* MgZn2In2O6 (R3m): SevenNet-l3i5 (machine-learned potential) formation energy -1.7 eV/atom